compound  space group  method  result
Ba5 Cl6 O4 Si1  C2/c  DFT-r2SCAN  C$_{11}$ 48.2 GPa; C$_{12}$ 21.3 GPa; C$_{13}$ 22.6 GPa; C$_{22}$ 64.6 GPa; C$_{23}$ 33.9 GPa; C$_{33}$ 74.9 GPa
Bi2 Cs2 Pd1  Cmcm  r2SCAN+rVV10  C$_{44}$ 8.1 GPa; C$_{55}$ 7.2 GPa; C$_{66}$ 11.1 GPa
Co1 Ir3  Pmmm  DFT-r2SCAN  C$_{44}$ 216 GPa; C$_{55}$ 121 GPa; C$_{66}$ 251 GPa
Nb2V3Pt  P63/mmc  DFT-r2SCAN  C$_{11}$ 333 GPa; C$_{12}$ 158 GPa; C$_{13}$ 150 GPa; C$_{33}$ 399 GPa; C$_{44}$ 84.0 GPa
Cu1 Rh2 Sn4  R$\bar{3}$m  DFT-r2SCAN  C$_{11}$ 147 GPa; C$_{12}$ 95.3 GPa; C$_{13}$ 79.2 GPa; C$_{33}$ 185 GPa; C$_{44}$ 51.4 GPa; C$_{14}$ 0.9 GPa
Na4Al3Ge3O12Br  P-43n  DFT-r2SCAN  C$_{11}$ 80.5 GPa; C$_{12}$ 44.6 GPa; C$_{44}$ 31.1 GPa
Al2 Co1 Pt1  Fm$\bar{3}$m  DFT-r2SCAN  C$_{11}$ 260 GPa; C$_{12}$ 145 GPa; C$_{44}$ 122 GPa
Tm2S3  Pnma  DFT-r2SCAN  C$_{11}$ 167 GPa; C$_{12}$ 52.3 GPa; C$_{13}$ 69.5 GPa; C$_{22}$ 178 GPa; C$_{23}$ 53.2 GPa; C$_{33}$ 118 GPa
Al1 Fe2 Ga1  P4/mmm  DFT-r2SCAN  C$_{11}$ 346 GPa; C$_{12}$ 13.2 GPa; C$_{13}$ 82.6 GPa; C$_{33}$ 233 GPa; C$_{44}$ 85.7 GPa; C$_{66}$ 35.6 GPa
Y3 Zn1  P4/mmm  DFT-r2SCAN  C$_{11}$ 84.4 GPa; C$_{12}$ 25.1 GPa; C$_{13}$ 30.3 GPa; C$_{33}$ 66.3 GPa; C$_{44}$ 31.5 GPa; C$_{66}$ 24.4 GPa
Cl13 Li1 Mo6  P$\bar{1}$  r2SCAN+U  C$_{44}$ 6.9 GPa; C$_{55}$ 8.6 GPa; C$_{66}$ 3.3 GPa; C$_{14}$ 0.8 GPa; C$_{15}$ 3.1 GPa; C$_{16}$ -1.8 GPa
C$_{13}$H$_{11}$Cl$_{2}$NO$_{2}$S  P$\bar{1}$  r2SCAN+rVV10  C$_{11}$ 32.7 GPa; C$_{12}$ 5.1 GPa; C$_{13}$ 6.0 GPa; C$_{22}$ 20.5 GPa; C$_{23}$ 8.8 GPa; C$_{33}$ 20.2 GPa
Ac2 As1 H2 I1  P$\bar{3}$m1  DFT-r2SCAN  C$_{11}$ 110 GPa; C$_{12}$ 27.6 GPa; C$_{13}$ 24.7 GPa; C$_{33}$ 76.9 GPa; C$_{44}$ 32.8 GPa; C$_{14}$ -3.8 GPa
Rb2 Te5  C2/m  r2SCAN+rVV10  C$_{11}$ 29.6 GPa; C$_{12}$ 14.4 GPa; C$_{13}$ 15.4 GPa; C$_{22}$ 29.1 GPa; C$_{23}$ 7.0 GPa; C$_{33}$ 33.8 GPa
Co2 Mn1 Sn1  Fm$\bar{3}$m  DFT-r2SCAN  C$_{11}$ 252 GPa; C$_{12}$ 134 GPa; C$_{44}$ 124 GPa
Ga7 N8 Sc1  Cm  DFT-r2SCAN  C$_{11}$ 337 GPa; C$_{12}$ 110 GPa; C$_{13}$ 109 GPa; C$_{22}$ 323 GPa; C$_{23}$ 132 GPa; C$_{33}$ 326 GPa